First-principles data

| Compound | Symmetry | Method | Result |
|---|---|---|---|
| Li2Fe2Si4O11 | P-1 | r2SCAN+U | saturation magnetic polarisation Js 0.44 T |
| Cs4CeY3Se8 | R-3m | r2SCAN+rVV10 | saturation magnetic polarisation Js 0.022 T |
| RbEuPS4 | P21/m | r2SCAN+rVV10 | saturation magnetic polarisation Js 0.45 T |
| K2CdPuS4 | P2/m | r2SCAN+rVV10 | saturation magnetic polarisation Js 0.23 T |
| FeCrGeSe4 | P4122 | r²SCAN | saturation magnetic polarisation Js 0.48 T; spin polarisation P(EF) -7 % |
| Ba5Y | P4/mmm | r²SCAN | saturation magnetic polarisation Js 0.029 T; spin polarisation P(EF) -37 % |
| K2LiF4 | C2/m | r²SCAN | saturation magnetic polarisation Js 0.12 T; spin polarisation P(EF) -100 % |
| KCeIn2Br6 | R3 | r2SCAN+U | saturation magnetic polarisation Js 0.029 T |
| V4GeAsN2 | P-6m2 | r²SCAN | saturation magnetic polarisation Js 0.047 T; spin polarisation P(EF) -26 % |
| Cs3CeBi2S6 | C2/m | r2SCAN+rVV10 | saturation magnetic polarisation Js 0.032 T |
| Sc3Fe2Co7 | R-3m | r²SCAN | saturation magnetic polarisation Js 1.01 T; spin polarisation P(EF) -41 % |
| BaEuAg2As2 | P-3m1 | r2SCAN+rVV10 | saturation magnetic polarisation Js 0.54 T; spin polarisation P(EF) 95 % |
| Th2Ni17 | P63/mmc | r²SCAN | saturation magnetic polarisation Js 0.36 T; spin polarisation P(EF) -66 % |
| Cr2Co3Ir3 | P-6m2 | r²SCAN | saturation magnetic polarisation Js 0.15 T; spin polarisation P(EF) -46 % |
| (NH4)2Cu2P6O18·8H2O | P-1 | r2SCAN+rVV10 | saturation magnetic polarisation Js 0.043 T |
| K3Mn2USe6 | C2/m | r2SCAN+rVV10 | saturation magnetic polarisation Js 0.41 T |
| Mg2Co12B7 | Pm | r²SCAN | saturation magnetic polarisation Js 0.21 T; spin polarisation P(EF) -10 % |
| V2FePt8 | C2/m | r²SCAN | saturation magnetic polarisation Js 0.13 T; spin polarisation P(EF) -33 % |
| Sr2InTcO6 | P21/c | r²SCAN | saturation magnetic polarisation Js 0.18 T; spin polarisation P(EF) 100 % |
| LiMnUSe4 | Imma | r2SCAN+rVV10 | saturation magnetic polarisation Js 0.41 T; spin polarisation P(EF) 100 % |
| RbLiMn2I8 | P-3 | r2SCAN+U+rVV10 | saturation magnetic polarisation Js 0.21 T; spin polarisation P(EF) 100 % |
| Ba2VS4 | P21/m | r2SCAN+rVV10 | saturation magnetic polarisation Js 0.062 T |
| CuC32N8Cl16 | C2/m | r2SCAN+rVV10 | saturation magnetic polarisation Js 0.014 T |
| MnFeRh6 | P4/mmm | r²SCAN | saturation magnetic polarisation Js 0.058 T; spin polarisation P(EF) -22 % |